{"compound": "V3Mo", "space_group": "Fm-3m", "method": "PET-OMAD-S (machine-learned potential)", "cell volume (16 atoms) [Å³]": 215.5}
{"compound": "GeTaY", "space_group": "P4/nmm", "method": "DFT-HSE06", "cell volume V (Z = 2) [Å³]": 126.3, "volume per atom [Å³]": 21.05}
{"compound": "GaGdO6W", "space_group": "P2_1", "method": "DFT-r2SCAN", "volume of the unit cell (Z = 2) [Å³]": 218.7, "volume per atom [Å³]": 12.15}
{"compound": "Ba3ZnAs2O", "space_group": "P4/mmm", "method": "DFT-r2SCAN", "unit cell volume [Å³]": 233.0, "number of formula units Z": 1}
{"compound": "NiSn8", "space_group": "P-62m", "method": "AM05", "conventional cell volume [Å³]": 221.6, "number of atoms in the cell": 9, "volume per atom [Å³]": 24.62}
{"compound": "HfN7Nb5W", "space_group": "I4mm", "method": "MACE-MPA-0 (machine-learned potential)", "unit cell volume [Å³]": 311.1, "number of atoms in the cell": 28}
{"compound": "TiC (titanium(IV) carbide)", "space_group": "P6_3/mmc", "method": "WC", "unit cell volume (Z = 2) [Å³]": 42.18}
{"compound": "CsCaCo4P4", "space_group": "P4/mmm", "method": "DFT-PBEsol", "unit-cell volume [Å³]": 167.5, "number of formula units Z": 1}